DFT results

1. Pm-3m NiAl(110) on I-42d AgAlTe2(110), fit 2: r²SCAN+rVV10 with HSE06 band edges (remark: this method failed a lab check: a barrier's change between two metals on one substrate) Schottky barrier Φn 0.912 eV, Schottky barrier Φp 1.05 eV
2. Pm-3m NdCd(100) on Pnma GeS(001): r²SCAN+rVV10 with HSE06 band edges (remark: this method failed a lab check: a barrier's change between two metals on one substrate; 4f levels left out) Schottky barrier Φn 0.64 eV, Schottky barrier Φp 1.05 eV
3. Pt3Sn(111) on ZnO(11−20) (wurtzite structure): r²SCAN+rVV10 with HSE06 band edges Schottky barrier Φn 0.40 eV
4. Fm-3m Al(100) on P4/mmm K2PtCl4(111): r²SCAN+rVV10 with HSE06 band edges (remark: this method failed a lab check: a barrier's change between two metals on one substrate) Schottky barrier Φn 0.598 eV, Schottky barrier Φp 2.47 eV
5. Ru(0001) in contact with tetragonal zirconia-type HfO2(101): r²SCAN+rVV10 with HSE06 band edges Schottky barrier Φn 2.39 eV
6. Be5Au/GaP(110) metal-semiconductor junction: r²SCAN with HSE06 band edges (remark: this method failed its lab check) Schottky barrier Φn 1.33 eV, Schottky barrier Φp 0.90 eV
7. hexagonal AlN(11-20) contacted by monoclinic NbSb2(20-1): r²SCAN+rVV10 with HSE06 band edges (remark: this method failed a lab check: a barrier's change between two metals on one substrate) Schottky barrier Φn 2.95 eV, Schottky barrier Φp 2.69 eV
8. NbGa3/Ge(100) metal-semiconductor junction: r²SCAN with HSE06 band edges (remark: this method failed its lab check) Schottky barrier Φn 0.56 eV, Schottky barrier Φp 0.09 eV
9. PdBi2/InAs(100) metal-semiconductor junction: r²SCAN with HSE06 band edges (remark: this method failed its lab check) Schottky barrier Φn -0.38 eV, Schottky barrier Φp 0.63 eV
10. TiIr3 on ZnO(10-10): r²SCAN with HSE06 band edges (remark: this method failed its lab check) Schottky barrier Φn -0.25 eV, Schottky barrier Φp 2.75 eV
11. TiAl2/AlN(000-1) metal-semiconductor junction: r²SCAN with HSE06 band edges (remark: this method failed its lab check) Schottky barrier Φn 1.74 eV, Schottky barrier Φp 3.86 eV
12. Fm-3m TiC(100) on 6H SiC(10-10): r²SCAN+rVV10 with HSE06 band edges (remark: this method failed a lab check: a barrier's change between two metals on one substrate) Schottky barrier Φn 1.06 eV, Schottky barrier Φp 1.86 eV
13. C2/m NbAs2(001) on Pnma Sb2S3(100): r²SCAN+rVV10 with HSE06 band edges (remark: this method failed a lab check: a barrier's change between two metals on one substrate) Schottky barrier Φn 0.71 eV, Schottky barrier Φp 1.07 eV
14. K/GaSb(110) metal-semiconductor junction: r²SCAN with HSE06 band edges (remark: this method failed a lab check: a barrier's change between two contacts on one III–V crystal; this method failed a lab check: a barrier's change between two nitrides or other such compounds on Si or Ge) Schottky barrier Φn 0.05 eV, Schottky barrier Φp 0.49 eV
15. zinc-blende BeTe(110) contacted by AlB2-type ThNi2(10-10): r²SCAN+rVV10 with HSE06 band edges (remark: this method failed a lab check: a barrier's change between two metals on one substrate) Schottky barrier Φn 1.17 eV, Schottky barrier Φp 1.22 eV
16. hexagonal GaN(10-10) contacted by tetragonal Sn(110): r²SCAN+rVV10 with HSE06 band edges (remark: this method failed a lab check: a barrier's change between two metals on one substrate) Schottky barrier Φn 1.13 eV, Schottky barrier Φp 2.07 eV
17. h-YInO3(10-10) contacted by rock-salt HoAs(100): r²SCAN+rVV10 with HSE06 band edges (remark: this method failed a lab check: a barrier's change between two metals on one substrate; 4f levels left out) Schottky barrier Φn 0.20 eV, Schottky barrier Φp 3.38 eV
18. CaAu5/ZnO(10-10) metal-semiconductor junction: r²SCAN with HSE06 band edges (remark: this method failed its lab check) Schottky barrier Φn -0.01 eV, Schottky barrier Φp 2.51 eV
19. Mo(110) in contact with MgO(110): r²SCAN+rVV10 with HSE06 band edges Schottky barrier Φn 2.60 eV
20. orthorhombic SrCaSi(001) contacted by fcc Au(100), fit 4: r²SCAN+rVV10 with HSE06 band edges (remark: this method failed a lab check: a barrier's change between two metals on one substrate) Schottky barrier Φn 0.409 eV, Schottky barrier Φp 0.433 eV
21. Tl/InAlAs2(110) metal-semiconductor junction: r²SCAN with HSE06 band edges (remark: this method failed a lab check: a barrier's change between two contacts on one III–V crystal; this method failed a lab check: a barrier's change between two nitrides or other such compounds on Si or Ge) Schottky barrier Φn 0.68 eV, Schottky barrier Φp 0.68 eV
22. PtSi/AlN(000-1) metal-semiconductor junction: r²SCAN with HSE06 band edges (remark: this method failed its lab check) Schottky barrier Φn 2.29 eV, Schottky barrier Φp 3.32 eV
23. Fm-3m Ag(111) on I4/mmm Ca2ZnN2(110), fit 2: r²SCAN+rVV10 with HSE06 band edges (remark: this method failed a lab check: a barrier's change between two metals on one substrate) Schottky barrier Φn 0.378 eV, Schottky barrier Φp 1.22 eV
24. 1L WSe2 contacted by V(110): r²SCAN+rVV10 with HSE06 band edges (remark: this method failed a lab check: a barrier's change between two contacts, against spectra) Schottky barrier Φn 0.827 eV, Schottky barrier Φp 0.922 eV